formula  space group  system  theory  result
ZrIr6Al  P4/mmm  -2% uniaxial deformation along [001]  WC  DOS near EF (about ±0.2 eV) 0.812 states/eV per atom
Y3Ru2Ni  P4/mmm  (110) biaxial strain, ε = +2%  LAK  DOS near EF (about ±0.2 eV) 0.435 states/eV per atom
FeBi2  I4/mcm  -  PBEsol+SOC  DOS near EF (about ±0.2 eV) 0.940 states/eV per atom; highest spin magnetic moment among all atomic sites 2.461 μB; maximum on-site orbital magnetic moment (absolute value) 0.213 μB
Nb4Ag3  P6/mmm  -  PBEsol  DOS near EF (about ±0.2 eV) 0.991 states/eV per atom; polycrystalline shear modulus in the Voigt-Reuss-Hill approximation 64.71 GPa; isotropic Young's modulus in the Voigt–Reuss–Hill (VRH) scheme 172.6 GPa; stiffness matrix element C11 273.4 GPa; stiffness matrix element C12 153.5 GPa; stiffness matrix element C13 99.93 GPa